When orthorhombic I<sub>5</sub>InNa<sub>4</sub> (Immm) is calculated with vdW-DF3-opt1, the volume of the unit cell (Z = 2) is 687.1 Å³.